Ni3Pt4 (R3)
functional: r²SCAN+DMFT at 600 K with a fixed double counting
DMFT magnetic-ion character of the band-edge states (lesser of the two edge values, 0 if there is no gap or a broad band defines it): 0.00 %
electronic heat capacity coefficient by DMFT: 42 mJ/(mol K²)

YNiAl5 (Cmcm), double counting: fixed, bands: r2scan, kelvin: 600
functional: r²SCAN+DMFT at 600 K with a fixed double counting
DMFT magnetic-ion character of the band-edge states (lesser of the two edge values, 0 if there is no gap or a broad band defines it): 0.00 %
electronic heat capacity coefficient by DMFT: 8.82 mJ/(mol K²)

C49 TiSi2
functional: r²SCAN+DMFT at 600 K with a fixed double counting
DMFT magnetic-ion character of the band-edge states (lesser of the two edge values, 0 if there is no gap or a broad band defines it): 0.00 %
electronic heat capacity coefficient by DMFT: 1.74 mJ/(mol K²)
measured: TiSi2 (face-centred orthorhombic, Fddd): Sommerfeld coefficient 3.36 mJ/(mol K²) (single crystal, low-temperature heat capacity)

Tb4CoCd (F-43m)
functional: r²SCAN+DMFT at 600 K with a fixed double counting
remark: 4f levels left out
DMFT magnetic-ion character of the band-edge states (lesser of the two edge values, 0 if there is no gap or a broad band defines it): 0.00 %
electronic heat capacity coefficient by DMFT: 9.6 mJ/(mol K²)

Mn2Al (I4/mmm)
functional: r²SCAN+DMFT at 600 K with a fixed double counting
DMFT magnetic-ion character of the band-edge states (lesser of the two edge values, 0 if there is no gap or a broad band defines it): 0.00 %
electronic heat capacity coefficient by DMFT: 22.62 mJ/(mol K²)

Co5Ga8 (Pm-3m), double counting: fixed, bands: pbesol, kelvin: 600
functional: PBEsol+DMFT at 600 K with a fixed double counting
DMFT magnetic-ion character of the band-edge states (lesser of the two edge values, 0 if there is no gap or a broad band defines it): 0.00 %
electronic heat capacity coefficient by DMFT: 29 mJ/(mol K²)

V6AsP (Pm-3), double counting: fixed, bands: pbesol, kelvin: 600
functional: PBEsol+DMFT at 600 K with a fixed double counting
DMFT magnetic-ion character of the band-edge states (lesser of the two edge values, 0 if there is no gap or a broad band defines it): 0.00 %
electronic heat capacity coefficient by DMFT: 11.2 mJ/(mol K²)

V2CrCo3Ga2 (Pn-3m)
functional: PBEsol+DMFT at 600 K with a fixed double counting
DMFT magnetic-ion character of the band-edge states (lesser of the two edge values, 0 if there is no gap or a broad band defines it): 0.00 %
electronic heat capacity coefficient by DMFT: 27.60 mJ/(mol K²)

HoPt5Si (P4/mmm)
functional: r²SCAN+DMFT at 600 K with a fixed double counting
remark: 4f levels left out
DMFT magnetic-ion character of the band-edge states (lesser of the two edge values, 0 if there is no gap or a broad band defines it): 0.00 %
electronic heat capacity coefficient by DMFT: 3.038 mJ/(mol K²)

NiGa (P6/mmm), double counting: fixed, bands: r2scan, kelvin: 600
functional: r²SCAN+DMFT at 600 K with a fixed double counting
DMFT magnetic-ion character of the band-edge states (lesser of the two edge values, 0 if there is no gap or a broad band defines it): 0.00 %
electronic heat capacity coefficient by DMFT: 2.2 mJ/(mol K²)

V3MnFe2 (P4/mmm), double counting: fixed, bands: pbesol, kelvin: 600
functional: PBEsol+DMFT at 600 K with a fixed double counting
DMFT magnetic-ion character of the band-edge states (lesser of the two edge values, 0 if there is no gap or a broad band defines it): 0.00 %
electronic heat capacity coefficient by DMFT: 60.6 mJ/(mol K²)

Y3FeNi (C2/m), double counting: fixed, bands: r2scan, kelvin: 600
functional: r²SCAN+DMFT at 600 K with a fixed double counting
DMFT magnetic-ion character of the band-edge states (lesser of the two edge values, 0 if there is no gap or a broad band defines it): 0.00 %
electronic heat capacity coefficient by DMFT: 17.0 mJ/(mol K²)

ZrTaTe4 (P-3m1)
functional: PBEsol+DMFT at 600 K with a fixed double counting
DMFT magnetic-ion character of the band-edge states (lesser of the two edge values, 0 if there is no gap or a broad band defines it): 0.00 %
electronic heat capacity coefficient by DMFT: 10.02 mJ/(mol K²)

MgCo2Be8Si (P3m1), double counting: fixed, bands: r2scan, kelvin: 600
functional: r²SCAN+DMFT at 600 K with a fixed double counting
DMFT magnetic-ion character of the band-edge states (lesser of the two edge values, 0 if there is no gap or a broad band defines it): 0.00 %
electronic heat capacity coefficient by DMFT: 1 mJ/(mol K²)

ZrTi3Nb2Mn12 (P-62m), double counting: fixed, bands: r2scan, kelvin: 600
functional: r²SCAN+DMFT at 600 K with a fixed double counting
DMFT magnetic-ion character of the band-edge states (lesser of the two edge values, 0 if there is no gap or a broad band defines it): 0.00 %
electronic heat capacity coefficient by DMFT: 137 mJ/(mol K²)

Gd3Ni7B2 (P63/mmc)
functional: PBEsol+DMFT at 600 K with a fixed double counting
DMFT magnetic-ion character of the band-edge states (lesser of the two edge values, 0 if there is no gap or a broad band defines it): 0.00 %
electronic heat capacity coefficient by DMFT: 15.1 mJ/(mol K²)

MgTi3N (Pm-3m)
functional: r²SCAN+DMFT at 600 K with a fixed double counting
DMFT magnetic-ion character of the band-edge states (lesser of the two edge values, 0 if there is no gap or a broad band defines it): 0.00 %
electronic heat capacity coefficient by DMFT: 8.0 mJ/(mol K²)

CaLaMnC2 (Pnma), double counting: fixed, bands: pbesol, kelvin: 600
functional: PBEsol+DMFT at 600 K with a fixed double counting
DMFT magnetic-ion character of the band-edge states (lesser of the two edge values, 0 if there is no gap or a broad band defines it): 0.00 %
electronic heat capacity coefficient by DMFT: 13.0 mJ/(mol K²)

Ho2NiSi (P2_1/m)
functional: r²SCAN+DMFT at 600 K with a fixed double counting
remark: 4f levels left out
DMFT magnetic-ion character of the band-edge states (lesser of the two edge values, 0 if there is no gap or a broad band defines it): 0.00 %
electronic heat capacity coefficient by DMFT: 3.80 mJ/(mol K²)

HfFeSb (Pnma)
functional: PBEsol+DMFT at 600 K with a fixed double counting
DMFT magnetic-ion character of the band-edge states (lesser of the two edge values, 0 if there is no gap or a broad band defines it): 0.00 %
electronic heat capacity coefficient by DMFT: 18.6 mJ/(mol K²)

HfTiP (Pnma)
functional: r²SCAN+DMFT at 600 K with a fixed double counting
DMFT magnetic-ion character of the band-edge states (lesser of the two edge values, 0 if there is no gap or a broad band defines it): 0.00 %
electronic heat capacity coefficient by DMFT: 6.72 mJ/(mol K²)

TiV4NiGa2 (P-4m2), double counting: fixed, bands: pbesol, kelvin: 600
functional: PBEsol+DMFT at 600 K with a fixed double counting
DMFT magnetic-ion character of the band-edge states (lesser of the two edge values, 0 if there is no gap or a broad band defines it): 0.00 %
electronic heat capacity coefficient by DMFT: 26.4 mJ/(mol K²)

HfTi (Pm-3m), double counting: fixed, bands: pbesol, kelvin: 600
functional: PBEsol+DMFT at 600 K with a fixed double counting
DMFT magnetic-ion character of the band-edge states (lesser of the two edge values, 0 if there is no gap or a broad band defines it): 0.00 %
electronic heat capacity coefficient by DMFT: 12.2 mJ/(mol K²)

NiPd4 (P-3m1), double counting: fixed, bands: r2scan, kelvin: 600
functional: r²SCAN+DMFT at 600 K with a fixed double counting
DMFT magnetic-ion character of the band-edge states (lesser of the two edge values, 0 if there is no gap or a broad band defines it): 0.00 %
electronic heat capacity coefficient by DMFT: 43.5 mJ/(mol K²)

Ti3(CN2)4 (P6_3/mmc), double counting: fixed, bands: r2scan, kelvin: 600
functional: r²SCAN+DMFT at 600 K with a fixed double counting
DMFT magnetic-ion character of the band-edge states (lesser of the two edge values, 0 if there is no gap or a broad band defines it): 0.00 %
electronic heat capacity coefficient by DMFT: 27 mJ/(mol K²)

ZrTi3Mn4Fe4 (P-4m2), double counting: fixed, bands: pbesol, kelvin: 600
functional: PBEsol+DMFT at 600 K with a fixed double counting
DMFT magnetic-ion character of the band-edge states (lesser of the two edge values, 0 if there is no gap or a broad band defines it): 0.00 %
electronic heat capacity coefficient by DMFT: 103 mJ/(mol K²)

BiCo2O6 (P-31m)
functional: r²SCAN+DMFT at 600 K
DMFT magnetic-ion character of the band-edge states (lesser of the two edge values, 0 if there is no gap or a broad band defines it): 0.00 %
electronic heat capacity coefficient by DMFT: 29.25 mJ/(mol K²)

Ti4CuN2 (Cmcm)
functional: PBEsol+DMFT at 600 K with a fixed double counting
DMFT magnetic-ion character of the band-edge states (lesser of the two edge values, 0 if there is no gap or a broad band defines it): 0.00 %
electronic heat capacity coefficient by DMFT: 10.43 mJ/(mol K²)

SrRu2O4 (I4_1/amd), double counting: following, bands: pbesol, kelvin: 600
functional: PBEsol+DMFT at 600 K
DMFT magnetic-ion character of the band-edge states (lesser of the two edge values, 0 if there is no gap or a broad band defines it): 0.00 %
electronic heat capacity coefficient by DMFT: 23.1 mJ/(mol K²)

Sr6Ni (Pnma)
functional: PBEsol+DMFT at 600 K with a fixed double counting
DMFT magnetic-ion character of the band-edge states (lesser of the two edge values, 0 if there is no gap or a broad band defines it): 0.00 %
electronic heat capacity coefficient by DMFT: 8.75 mJ/(mol K²)

C15 HfCr2
functional: PBEsol+DMFT at 600 K with a fixed double counting
DMFT magnetic-ion character of the band-edge states (lesser of the two edge values, 0 if there is no gap or a broad band defines it): 0.00 %
electronic heat capacity coefficient by DMFT: 5.01 mJ/(mol K²)

Fe6Al9Ge (P4mm), double counting: fixed, bands: pbesol, kelvin: 600
functional: PBEsol+DMFT at 600 K with a fixed double counting
DMFT magnetic-ion character of the band-edge states (lesser of the two edge values, 0 if there is no gap or a broad band defines it): 0.00 %
electronic heat capacity coefficient by DMFT: 13 mJ/(mol K²)